Calculated properties

1. In3Ga3As5Sb (Cm): GFN1-xTB (tight binding) volume of the conventional unit cell 617.7 Å³, number of atoms in the cell 24
2. NiAs-type rhodium monotelluride: r2SCAN volume of the conventional unit cell 79.92 Å³, number of atoms in the cell 4, volume per atom 19.98 Å³
3. Cd3BeS3Te (P3m1): PBEsol volume of the conventional unit cell 193.0 Å³, number of atoms in the cell 8, volume per atom 24.13 Å³
4. V-Mo-W-Ni compound V4MoWNi2 (Cmmm): PBEsol volume of the conventional unit cell (16 atoms) 207.2 Å³, volume per atom 12.95 Å³
5. Li4Hg3Sb (Im-3m): r2SCAN+rVV10 volume of the conventional unit cell (16 atoms) 293.1 Å³
6. RaPtSi (radium platinum silicide) (P213): r2SCAN volume of the conventional unit cell 310.8 Å³, number of atoms in the cell 12
7. NaReN2 (sodium rhenium nitride) (P63/mmc): r2SCAN volume of the conventional unit cell 83.44 Å³, number of atoms in the cell 8
8. Al3NP2 (P3m1): PET-MAD-S 1.6 (machine-learned potential) volume of the conventional unit cell 101.3 Å³, number of formula units Z 1